Calculated properties

rhombohedral Ga4InN2As3 in R3m, No. 160
functional: r2SCAN meta-GGA
unit cell volume (hexagonal axes): 569.2 Å³
number of formula units Z: 3

CsCl-type ruthenium aluminide
functional: DFT (PBE)
unit cell volume (2 atoms): 27.09 Å³

trigonal ZnCuO2 in P3m1, No. 156
functional: SevenNet-l3i5 (machine-learned potential)
unit cell volume (8 atoms): 96.74 Å³

triclinic SnCd7Si8As4P12 in P1, No. 1
functional: r2SCANh
unit cell volume (32 atoms): 704.0 Å³
volume per atom: 22.00 Å³

trigonal Ge2TaO6 in P-31m, No. 162
functional: r2SCAN meta-GGA
unit cell volume: 91.08 Å³
number of formula units Z: 1

Cd3HgSe2Te2 in Amm2
functional: HSE06 hybrid DFT
unit cell volume (16 atoms): 514.7 Å³
volume per atom: 32.17 Å³

monoclinic C12H17NO4S in P21, No. 4
functional: r2SCAN+rVV10
unit cell volume (70 atoms): 626.5 Å³

cubic Au3PdN in Pm-3m, No. 221
functional: HSE06 hybrid DFT
unit cell volume: 77.72 Å³
number of formula units Z: 1